First-principles data

| compound | space group | system | theory | remark | result |
|---|---|---|---|---|---|
| NiTeO4 | No. 14 | - | r2SCAN+U | - | rms displacement along one axis at 0 K (Ni) 0.039 Å; rms displacement along one axis at 0 K (Te) 0.027 Å; rms displacement along one axis at 0 K (O) 0.053 Å |
| In4Se3S2 | C2/m | at 300 K | r2SCAN+rVV10 | metallic, and in good metals electrons carry most of the heat; the lattice part leaves out scattering by electrons, so may be too high | lattice thermal conductivity within one 100 nm grain (a) 0.99 W/(m K); lattice thermal conductivity within one 100 nm grain (b) 1.7 W/(m K); lattice thermal conductivity within one 100 nm grain (c) 0.84 W/(m K) |
| RbK2GdNb2O8 | P-3m1 | - | DFT (r2SCAN) | - | quadrupole coupling size (K) 2.52 MHz; highest NQR line (K) 1.26 MHz; field gradient Vzz (Gd) -7.04 ×10²¹ V/m²; field gradient's asymmetry (Gd) 0.00; quadrupole coupling size (Gd) 216 MHz; highest NQR line (Gd) 108 MHz |
| strontium copper zinc germanide Sr2CuZn4Ge3 | No. 115 | - | DFT (r2SCAN) | metallic, and in good metals electrons carry most of the heat | transverse sound speed 2.25 km/s; mean sound speed 2.51 km/s; Debye temperature 278 K; minimum lattice thermal conductivity 0.67 W/(m K) |